Formula	Symmetry	Method	Result
niobium(V) oxynitride (NbON)	C2/m, monoclinic	DFT-r2SCAN	unit cell volume 324.5 Å³; number of formula units Z 8
CsV$_{2}$OS$_{2}$	P4/mmm, tetragonal	DFT-r2SCAN	unit cell volume (6 atoms) 119.3 Å³; volume per atom 19.88 Å³
LaMgZn$_{2}$Si$_{2}$	P$\bar{3}$m1, trigonal	DFT-r2SCAN	unit cell volume (Z = 1) 114.6 Å³
wurtzite magnesium telluride	-	MACE-MPA-0+D3(BJ) (machine-learned potential)	unit cell volume (Z = 2) 132.2 Å³; volume per atom 33.04 Å³
Zn$_{2}$AlBiO$_{6}$	R3, rhombohedral	MACE-MPA-0 (machine-learned potential)	unit cell volume (hexagonal axes) 339.7 Å³; number of formula units Z 3
Na$_{2}$VOF$_{4}$	C2/c, monoclinic	r²SCAN+U	unit cell volume (Z = 8) 827.5 Å³
Si$_{2}$GeSn	P3m1, trigonal	GFN1-xTB (tight binding)	unit cell volume (8 atoms) 199.5 Å³
In$_{3}$O$_{4}$	Fd$\bar{3}$m, cubic	DFT-r2SCAN	unit cell volume (Z = 8) 795.2 Å³; volume per atom 14.20 Å³